According to GGA-PBE, TaMo (Pm-3m) has a unit cell volume of 33.56 Å³ and a number of formula units Z of 1. According to r²SCAN, KTmS2 (R-3m) has a volume of the unit cell (hexagonal axes, 12 atoms) of 299.8 Å³.